Task: estimate the strained cells' levels (r2SCAN, without spin-orbit coupling) result for IrTe₆I₃ [R-3c, No. 167].
Answer: holes' deformation potential 2.0 eV